Simulation summary

According to PBEsol, Ba3CaN2O (P4/mmm, tetragonal) has a min. optical phonon freq. at Γ (imag. as negative) of -134.2 cm⁻¹.
According to r²SCAN+D3(BJ), ZrS3 (P21/m) has a min. optical phonon freq. at Γ (imag. as negative) of 83.36 cm⁻¹.
According to HSE06, Sn2SiGe3 (P3m1, trigonal) has a min. optical phonon freq. at Γ (imag. as negative) of 45.72 cm⁻¹.
At the PET-OMat-S (machine-learned potential) level, NiSnO3 (nickel tin oxide) (R-3, rhombohedral) shows a min. optical phonon freq. at Γ (imag. as negative) of 138.0 cm⁻¹.
At the r2SCAN level, KHCl2 (I4/mcm) (on the lattice of KHBr2) shows a min. optical phonon freq. at Γ (imag. as negative) of 40.95 cm⁻¹, a mean high-frequency relative permittivity of 2.248, a long-wavelength index of refraction (isotropic average) of 1.499 and a double refraction (n_e − n_o) of -0.113.
According to PET-OMat-S (machine-learned potential), HfTiCSb (P-6m2, hexagonal) has a min. optical phonon freq. at Γ (imag. as negative) of 60.96 cm⁻¹.
At the LDA level, RuCu2Ag intermetallic (F-43m, cubic) shows a min. optical phonon freq. at Γ (imag. as negative) of 164.7 cm⁻¹.
At the PBEsol level, Cd3Mg3Se5Te (P3m1, trigonal) shows a min. optical phonon freq. at Γ (imag. as negative) of 21.04 cm⁻¹.
According to N12, K2Ag2SeTe (P-6m2) has a min. optical phonon freq. at Γ (imag. as negative) of 29.29 cm⁻¹.
According to PET-OMat-S (machine-learned potential), HfAgZn2 (Fm-3m) has a min. optical phonon freq. at Γ (imag. as negative) of 106.4 cm⁻¹.
At the r2SCAN level, MnSi2 (P6422) (on the lattice of VSi2) shows a min. optical phonon freq. at Γ (imag. as negative) of 141.1 cm⁻¹.
At the PBEsol level, NbAgCo3Ni intermetallic (R3m, rhombohedral) (under biaxial strain of -0.75% in the (0001) plane) shows a min. optical phonon freq. at Γ (imag. as negative) of 131.2 cm⁻¹.
At the HSE06 level, Hf2Pd2LiAg intermetallic (Amm2, orthorhombic) shows a min. optical phonon freq. at Γ (imag. as negative) of 33.78 cm⁻¹.
At the r2SCAN level, TaPt intermetallic (Pmma, orthorhombic) (uniaxially strained by -1% along [001]) shows a min. optical phonon freq. at Γ (imag. as negative) of 56.76 cm⁻¹.
According to PBEsol, Cs2MgI2Cl2 (I4/mmm, tetragonal) (uniaxially strained by -1.5% along [100]) has a min. optical phonon freq. at Γ (imag. as negative) of 34.82 cm⁻¹, a mean high-frequency relative permittivity of 3.296 and a long-wavelength index of refraction (isotropic average) of 1.815.
At the r2SCAN level, ordered Mg0.6Zn0.4S (R3m, rhombohedral) (lattice fixed to that of Cd3Zn2S5) shows a min. optical phonon freq. at Γ (imag. as negative) of 51.06 cm⁻¹, a mean high-frequency relative permittivity of 4.374, a long-wavelength index of refraction (isotropic average) of 2.091 and a double refraction (n_e − n_o) of -0.034.
At the r²SCAN+D3(BJ)-ATM level, trigonal silver fulminate (AgNCO) (at a pressure of 12 GPa) shows a min. optical phonon freq. at Γ (imag. as negative) of -42.59 cm⁻¹, a mean high-frequency relative permittivity of 4.517, a long-wavelength index of refraction (isotropic average) of 2.125 and a double refraction (n_e − n_o) of 0.557.
At the PET-OMat-S (machine-learned potential) level, NiPtAg2O4 (P2/m) (+1.5% uniaxial strain along [010]) shows a min. optical phonon freq. at Γ (imag. as negative) of 20.39 cm⁻¹.
At the PBEsol level, ordered Ba0.5Sr0.5SO4 (R-3, rhombohedral) shows a min. optical phonon freq. at Γ (imag. as negative) of 66.37 cm⁻¹.
According to r2SCAN, ordered In0.75Ga0.25Sb0.5As1.5 (P3m1, trigonal) (lattice fixed to that of In3GaAl2As6) has a min. optical phonon freq. at Γ (imag. as negative) of -52.00 cm⁻¹.
According to r2SCAN, TiMo2Ru intermetallic (F-43m, cubic) (at a pressure of 9 GPa) has a min. optical phonon freq. at Γ (imag. as negative) of 201.4 cm⁻¹.
At the SevenNet-0 (machine-learned potential) level, NiBi4 intermetallic (P4/nbm, tetragonal) shows a min. optical phonon freq. at Γ (imag. as negative) of 13.48 cm⁻¹.
At the PET-OMat-S (machine-learned potential) level, LaRuC2 (Amm2) shows a min. optical phonon freq. at Γ (imag. as negative) of 116.1 cm⁻¹.
According to PET-OMat-S (machine-learned potential), CaCu2As2 (P-3m1) has a min. optical phonon freq. at Γ (imag. as negative) of 64.40 cm⁻¹.
At the PET-MAD-S 1.6 (machine-learned potential) level, AgAlClBr3 (P1) shows a min. optical phonon freq. at Γ (imag. as negative) of 30.52 cm⁻¹.
According to PET-OMat-S (machine-learned potential), Ru2Rh intermetallic (P-6m2, hexagonal) has a min. optical phonon freq. at Γ (imag. as negative) of 80.57 cm⁻¹.
At the PET-OMAD-S (machine-learned potential) level, IrO2 (P42/mnm) (-1% uniaxial strain along [100]) shows a min. optical phonon freq. at Γ (imag. as negative) of 161.7 cm⁻¹.
According to PBEsol, CdO (cadmium oxide) (P3m1, trigonal) has a min. optical phonon freq. at Γ (imag. as negative) of 27.33 cm⁻¹, a lattice thermal conductivity at room temperature, averaged over x, y and z of 8.035 W m-1 K-1, a lattice thermal conductivity κ_⊥ (normal to c) at room temperature of 8.674 W m-1 K-1 and an isotropic average of the lattice thermal conductivity tensor at room temperature in the absence of isotopic disorder of 8.304 W m-1 K-1.
According to MACE-MPA-0 (machine-learned potential), Sc2YAlN4 (scandium yttrium aluminum nitride) (P4mm, tetragonal) (lattice fixed to that of Sc2InAlN4) has a min. optical phonon freq. at Γ (imag. as negative) of -222.0 cm⁻¹.
According to PBEsol, Pb4CdS3Se2 (I4mm, tetragonal) has a min. optical phonon freq. at Γ (imag. as negative) of 10.24 cm⁻¹.
According to MACE-MPA-0 (machine-learned potential), Zr4PtCu intermetallic (Cmmm, orthorhombic) has a min. optical phonon freq. at Γ (imag. as negative) of 39.25 cm⁻¹.
At the HSE06 level, rock-salt MgSe (Fm-3m, cubic) (-3% strain along [111], no Poisson relaxation) shows a min. optical phonon freq. at Γ (imag. as negative) of 199.5 cm⁻¹.